tetragonal VIBr in I41md
functional: r²SCAN+U
unit-cell volume: 726.2 Å³
number of formula units Z: 8

Cs3TaSe4 in I-42m
functional: LDA
unit cell volume (16 atoms): 742.2 Å³
volume per atom: 46.39 Å³